Simulation summary

C12H32N2O9 [C2, #5] | r2SCAN+rVV10 | shear modulus: 8.4 GPa | Young's modulus: 21.6 GPa | Poisson ratio: 0.28 | density: 1.35 g/cm³ | hydrostatic bulk modulus: 14.1 GPa | universal anisotropy index: 1.5
Ba4Mg(CN2)4F2 [P21/c] | DFT (r2SCAN) | bulk over shear modulus: 2.65 | longitudinal sound speed: 4.77 km/s | transverse sound speed: 2.39 km/s | mean sound speed: 2.68 km/s | Debye temperature: 323 K | minimum lattice thermal conductivity: 0.87 W/(m K)
PdAlCr4S8 [I-4m2, #119] | DFT (r2SCAN) | energy above hull: 15 meV/atom | cohesive energy: 4.24 eV/atom | density: 3.99 g/cm³
MgHf3N [Cmcm, #63], As_N, 16.7% As-doped | DFT (PBEsol) | density of states within about 0.4 eV of the Fermi level: 0.574 states/eV per atom